1. C14H19NO5S (No. 4): r2SCAN+rVV10 m*_h,b 3.7 m_0
2. BaYb2NiO5 (No. 71): r2SCAN+U effective mass of holes in the a direction 0.75 m_0, hole effective mass along c 2.7 m_0, m*_h,b 4.1 m_0
3. Pb2Zn3(PO4)2(TeO3)2 (No. 14): r2SCAN meta-GGA hole effective mass at 28° from [101] 1.8 m_0, m*_h,b 2.3 m_0, hole effective mass at 24° from [10−1] 8.2 m_0
4. B-type yttrium(III) oxide: r2SCAN meta-GGA m*_h,b 2.4 m_0, effective mass of holes at 17° to the bc-plane normal 2.8 m_0, hole effective mass at 17 degrees from the crystallographic c direction 5.9 m_0
5. rubidium tetrafluoroaluminate (No. 59): r2SCAN meta-GGA m*_h,b 4.7 m_0, hole effective mass along c 9.4 m_0, effective mass of holes in the a direction 10 m_0
6. C38H32F2N2Si2 (No. 2): r2SCAN+rVV10 effective hole mass along a direction 16 degrees from the crystallographic b axis 19 m_0, hole effective mass at 20° from [111] 25 m_0
7. Pb3Po2Br2 (No. 12): r2SCAN+rVV10 m*_h,b 0.11 m_0, valence-band hole effective mass at an angle of 10° to a 0.21 m_0, hole eff. mass (10° from ab-plane normal) 3.2 m_0
8. C6H4Cu2N4S2 (No. 14): r2SCAN+rVV10 valence-band hole effective mass at an angle of 8° to a 0.97 m_0, hole eff. mass (8° from ab-plane normal) 2.5 m_0, m*_h,b 8.4 m_0
9. BaAuSF (No. 67): r2SCAN meta-GGA m*_h,b 0.28 m_0, effective mass of holes in the a direction 0.31 m_0
10. Rb2VCl3F (No. 71): r2SCAN+U+rVV10 m*_h,b 19 m_0, effective mass of holes in the a direction 30 m_0
11. HfZr2Pd4Sb4 (No. 121): r2SCAN meta-GGA effective hole mass parallel to the ab plane 0.54 m_0, hole effective mass along c 0.78 m_0
12. C7H6N6O6 (P-1): r2SCAN+rVV10 hole effective mass at 16° from [111] 5.5 m_0, hole effective mass at 7° from [10−1] 24 m_0, effective hole mass along a direction 10 degrees from the crystallographic b axis 49 m_0
13. Na6PoO6 (No. 148): r2SCAN meta-GGA effective hole mass parallel to the ab plane 13 m_0, hole effective mass along c 21 m_0
14. CsKAuSb (P21/m): r2SCAN+rVV10 m*_h,b 1.3 m_0, valence-band hole effective mass at an angle of 18° to a 1.5 m_0, hole eff. mass (18° from ab-plane normal) 2.9 m_0
15. Sr3InAlO6 (No. 167): r2SCAN meta-GGA effective hole mass parallel to the ab plane 5.8 m_0, hole effective mass along c 4.0 m_0
16. Cs2SnAs2S6 (No. 164): r2SCAN+rVV10 effective hole mass parallel to the ab plane 0.61 m_0, hole effective mass along c 19 m_0
17. M'-yttrium tantalate: r2SCAN meta-GGA hole effective mass at 40 degrees from the crystallographic c direction 1.4 m_0, m*_h,b 3.2 m_0, effective mass of holes at 40° to the bc-plane normal 4.6 m_0
18. Ba3Ac2UAs6 (No. 12): r2SCAN+rVV10 valence-band hole effective mass at an angle of 11° to a 1.1 m_0, m*_h,b 2.1 m_0, hole eff. mass (11° from ab-plane normal) 2.1 m_0
19. KTlNiCl6 (No. 163): r2SCAN+U+rVV10 effective hole mass parallel to the ab plane 5.5 m_0
20. RhSbSe4 (No. 12): r2SCAN+rVV10 valence-band hole effective mass at an angle of 4° to a 0.19 m_0, hole eff. mass (4° from ab-plane normal) 1.6 m_0, m*_h,b 1.8 m_0
21. ScSAt (No. 59): r2SCAN+rVV10 effective mass of holes in the a direction 0.17 m_0, hole effective mass along c 1.0 m_0, m*_h,b 1.2 m_0
22. MnSn2SbO8 (No. 65): r2SCAN+U m*_h,b 3.0 m_0, hole effective mass along c 3.0 m_0, effective mass of holes in the a direction 13 m_0
23. CsNa(BF4)2 (No. 148): r2SCAN meta-GGA effective hole mass parallel to the ab plane 17 m_0
24. wurtz-stannite Ag2CdSiS4: r2SCAN meta-GGA effective mass of holes in the a direction 0.54 m_0, m*_h,b 1.5 m_0, hole effective mass along c 2.5 m_0
25. Rb2Zn3F8 (No. 12): r2SCAN meta-GGA hole effective mass along c 3.6 m_0, m*_h,b 7.7 m_0
26. BaSr2TiO5 (Immm): r2SCAN meta-GGA m*_h,b 0.85 m_0, effective mass of holes in the a direction 7.8 m_0, hole effective mass along c 13 m_0
27. cadmium orthophosphate (No. 14): r2SCAN meta-GGA hole eff. mass (6° from ab-plane normal) 1.2 m_0, m*_h,b 1.6 m_0, valence-band hole effective mass at an angle of 6° to a 3.4 m_0
28. Li4MnHfO6 (No. 5): r2SCAN+U hole effective mass at 9° from [101] 2.3 m_0, m*_h,b 4.4 m_0, hole effective mass at 9° from [10−1] 8.8 m_0
29. C12H16N2O (P-1): r2SCAN+rVV10 hole effective mass at 18° from [110] 4.5 m_0, effective mass of holes at 32° to the bc-plane normal 10 m_0, hole effective mass at 16° from [01−1] 33 m_0
30. C17H15N3 (P-1): r2SCAN+rVV10 valence-band hole effective mass at an angle of 12° to a 12 m_0, hole effective mass at 12 degrees from the crystallographic c direction 20 m_0, hole effective mass at 13° from the normal to the ac plane 25 m_0
31. Ca2LaNbO6 (Pc): r2SCAN meta-GGA hole effective mass at 6° from [10−1] 3.2 m_0, m*_h,b 4.6 m_0, effective mass of holes at 25° to the bc-plane normal 9.6 m_0
32. AuScTe2 (No. 14): r2SCAN+rVV10 m*_h,b 0.32 m_0, hole eff. mass (14° from ab-plane normal) 0.92 m_0, valence-band hole effective mass at an angle of 14° to a 2.0 m_0